DFT results

Formula, Space group, Case, Theory, Surface electron affinity [eV]
NbLa2O5(101) surface, I4/m, "O termination above La, from the bulk band edges", DFT-r2SCAN, 3.07